Simulation summary

Compound; Symmetry; Case; Functional; Remark; Result; lab value
KGdP2O7·2H2O; P21/c; -; DFT-r2SCAN; -; magnetic moment per atom 0.41 μ_B/atom; -
La2Y2MnFe3O12; P21/c; -; DFT-r2SCAN; -; atomic volume 11.7 Å3/atom; -
P42/nmc ZrO2(100), distorted by relaxation, on P42/mnm IrO2(100); -; -; r2SCAN+rVV10; this method missed its lab check; "film material's bulk k-value (static, out-of-plane) 65.0; bulk high-frequency dielectric constant of the film material along the film normal 5.29"; -
MgMoO4; Cmcm; p-type carriers; r2SCAN + spin-orbit coupling; -; "Seebeck coefficient (1e+18 cm⁻³ doping, 600 K) 672 μV/K; Seebeck coefficient (1e+19 cm⁻³ doping, 600 K) 474 μV/K; Seebeck coefficient (1e+20 cm⁻³ doping, 600 K) 281 μV/K; Seebeck coefficient (1e+21 cm⁻³ doping, 600 K) 120 μV/K"; -
BaNi3Ge2; P63/mmc; In incorporated on the Ge sublattice (In_Ge), 1-in-12 replacement; DFT-PBEsol; -; mean density of states in a window of roughly ±0.4 eV centred on EF 0.662 states/eV per atom; -
Zn8TeSe7; F-43m; Se-on-Zn antisite (Se_Zn), Wyckoff position 16e at (0.13, 0.13, 0.13); DFT-HSE06; further charges may be stable; luminescence band width at 300 K for capture of an electron by the defect with charge +1 0.43 eV; -
monolayer arsenene on Pd(110); -; -; r2SCAN+rVV10; the sheet didn't stay whole; "Wad (unrelaxed) 3.635 J/m2; interfacial spacing 1.658 Å; work function Φ of the contact 4.816 eV"; -
Sc3Au; Pnma; -; DFT-r2SCAN; -; N(EF) with SOC 0.24 per eV per atom; -
In3GaTeSe3; R3m; Sn incorporated on the Ga sublattice (Sn_Ga), 1-in-4 replacement; HSEsol; -; computed HOMO-LUMO gap 0.000 eV; -
CdGaON; Pca21; Cd vacancy; r2SCAN with HSE06 band edges; -; "E(-2/-1) - E_VBM 1.62 eV; E_CBM - E(-2/-1) 0.03 eV"; -
BaPd2GeSe4; I-42m; -; r2SCAN+rVV10; metallic, and in good metals electrons carry most of the heat; "bulk-to-shear modulus ratio 2.89; speed of longitudinal sound waves 3.76 km/s; transverse speed of sound 1.83 km/s; Debye sound velocity vD 2.05 km/s; Debye temp. 212 K; minimum lattice thermal conductivity κ_min 0.49 W m-1 K-1"; -
Cs4RuO4; C2/m; -; r2SCAN+rVV10 shifted to the HSE06 gap; -; "n(589 nm) at 39° from the a axis 2.02; refractive index for 589 nm light polarised at an angle of 22° to the b-axis 2.34; RI at 589 nm (49° from the c axis) 2.51"; -
Ba6SnO8; Fm-3m; -; DFT-r2SCAN; -; atomic volume 20.9 Å3/atom; -
SrPtAs; P63/mmc; -; DFT-r2SCAN; -; "ρ_calc 8.36 g cm⁻³; energy relative to competing phases 15 meV per atom; cohesive energy of the solid 4.60 eV/atom; total DOS at the Fermi energy 0.63 per eV per atom"; -
Ti4Ga5Sn; P4/m; -; DFT-r2SCAN; -; "principal EFG component Vzz at the Ti site 2.61 ×10²¹ V/m²; Ti quadrupolar asymmetry parameter ηQ 0.97; Ti quadrupolar coupling constant CQ (absolute value) 15.6 MHz; highest Ti NQR frequency 3.00 MHz; principal EFG component Vzz at the Sn site -13.2 ×10²¹ V/m²; Sn quadrupolar asymmetry parameter ηQ 0.00"; -
Hf6Te2S; P-3m1; -; anisotropic Eliashberg theory in r2SCAN; -; anisotropic Migdal–Eliashberg critical temperature Tc calculated with r²SCAN 0.0 K; -
HfZr5C5 (10-1) surface; Cm; -; DFT-r2SCAN; -; surface energy σ 1.86 J/m2; -
Rb2KLuI6; Fm-3m; -; r2SCAN+rVV10; -; "E_hull 74 meV per atom; cohesive energy of the solid 3.17 eV/atom; ρ_calc 4.01 g cm⁻³; DFT+SOC formation energy -1.568 eV/atom"; -
NiCu3Al2; Cmmm; -; DFT-r2SCAN; -; "width of the energy range where the principal components of Re ε differ in sign 0.00 eV; mean imaginary dielectric constant ε₂ due to interband transitions at wavelengths of 800 to 2500 nm 15"; -
huebnerite MnWO4; -; -; rVV10; -; formation energy per atom -2.15 eV/atom; formation enthalpy = -1305 kJ/mol, or -2.254 eV/atom (monoclinic, 298 K)
Na2ZrF6; P21/c; -; DFT-r2SCAN; -; "principal EFG component Vzz at the Zr site -6.04 ×10²¹ V/m²; Zr quadrupolar asymmetry parameter ηQ 0.47; Zr quadrupolar coupling constant CQ (absolute value) 25.7 MHz; highest Zr NQR frequency 7.41 MHz"; -
stibnite Sb2S3; -; -; r2SCAN and r2SCAN+rVV10; -; "high-frequency dielectric constant 11.2; ionic dielectric constant 56.7; n 3.34; double refraction 0.909; R (below Eg) 0.291; electronic polarizability volume 22.8 Å³ per formula unit"; electronic permittivity = 9.5 (along c, 320 K, infrared reflectance), refractive index = 4.49 (stibnite, single crystal, at 589 nm, smaller of two measured principal indices), size of the birefringence = 0.61 (stibnite, single crystal, at 610 nm, difference of two measured principal indices)
Ca3PdAg; P21/c; -; DFT-r2SCAN; -; "Pd 4d electron count per atom (filled states) 9.7; band center ε_4d − EF of occupied Pd states -2.97 eV; Ag 4d electron count per atom (filled states) 9.9; band center ε_4d − EF of occupied Ag states -5.14 eV"; -
Mg2Ru2In; Cmmm; -; DFT-r2SCAN; -; atomic volume 18.2 Å3/atom; -